First-principles data

1. CoPd3 [Pmmn]: GGA-PBEsol cell volume V 110.3 Å³, number of formula units Z 2
2. SrHgS2 [Pnnm]: r²SCAN cell volume V (Z = 2) 225.8 Å³, volume per atom 28.22 Å³
3. TiRhPtCu [P-1]: r2SCAN+SOC cell volume V (4 atoms) 55.13 Å³
4. Ag4Cu3In3 [Amm2]: PET-OMat-S (machine-learned potential) cell volume V 360.4 Å³, number of atoms in the cell 20
5. Sr2Ca2As2O [Cmm2]: GGA-PBEsol cell volume V (28 atoms) 687.4 Å³, volume per atom 24.55 Å³
6. NaCl-type HgSe: GGA-PBEsol cell volume V 182.1 Å³, number of atoms in the cell 8, volume per atom 22.76 Å³
7. Ni3Ga [Pm-3m]: HSEsol cell volume V (Z = 1) 43.58 Å³, volume per atom 10.90 Å³
8. CaPdSiN [P4/nmm]: PET-OMAD-S (machine-learned potential) cell volume V (8 atoms) 124.3 Å³, volume per atom 15.54 Å³
9. Mg3Ti2Ru [P4/mmm]: TM cell volume V (Z = 1) 109.2 Å³
10. KNa3Te2O6 [P-3]: GGA-PBEsol cell volume V (12 atoms) 192.7 Å³
11. NaHg2 [P6/mmm]: rVV10 cell volume V (3 atoms) 76.41 Å³
12. Sc3IrCuNiAl3 [P-62m]: r²SCAN cell volume V 301.7 Å³, number of atoms in the cell 18